Simulation summary

formula & functional & unit cell volume (Z = 4) [Å³] \\
\hline
stringhamite (CaCuSiO4·H2O) & r²SCAN & 420.0 \\